First-principles data

Mg3Bi2O in Cmcm was studied in r2SCAN+rVV10, where its total magnetization per formula unit equals 0.00 μB.

cesium tetrafluoromanganate(II) (Cs2MnF4) in I4/mmm, no. 139 was studied in PBEsol+SOC, where its magnetic moment equals 0.00 μB per formula unit.

chalcopyrite AgInSe2 in I-42d was studied in r2SCANh, where its total magnetic moment equals 0.00 μB per formula unit.

Within DFT-r2SCAN, O5PaV in Pbcm, no. 57 is found to have a magnetic moment of 0.00 μB per formula unit.

Within DFT-r2SCAN, HgBeS2 in I-42d is found to have a total magnetic moment of 0.00 μB/formula unit.

Within v2-sregTM, Fe7ScZr in Cm, no. 8 (remark: another spin order may be lower) is found to have a total spin moment per formula unit of 14.53 μB.

Within DFT-r2SCAN, HfS6Zr3 in C2/m, no. 12 is found to have a magnetic moment of 0.00 μB/formula unit.

SrCa2F7 in C2/m was studied in DFT-r2SCAN, where its magnetic moment equals 0.00 μB per formula unit.

Within BEEF-vdW, Co4Pd in P-3m1, no. 164 (remark: another spin order may be lower) is found to have a net magnetic moment of 6.99 μB/formula unit.

AlLiO6Te2 in P3m1, no. 156 was studied in DFT-PBEsol, where its magnetic moment equals 0.00 μB per formula unit.

Within DFT-PBE, BaIr2RhTh2 in Cmcm, no. 63 is found to have a total magnetic moment of 0.00 μB per formula unit.

HfS4V in P-3m1, no. 164 was studied in DFT-r2SCAN (remark: another spin order may be lower), where its net moment equals 1.03 μB/formula unit.

Within r2SCAN+U, NaCuMnO4 in P21/m (remark: the magnetic order is undecided) is found to have a total spin moment of 1.00 μB per formula unit.

Ge6PtY2 in Amm2, no. 38 was studied in DFT-r2SCAN, where its magnetic moment equals 0.00 μB per formula unit.

C4Ta3Ti3 in P3m1, no. 156 was studied in DFT-PBE (remark: another spin order may be lower), where its total magnetic moment equals 1.13 μB/formula unit.

Ag2Pt3Ru5 in Cmmm, no. 65 was studied in RPBE (remark: another spin order may be lower), where its total magnetic moment equals 1.42 μB per formula unit.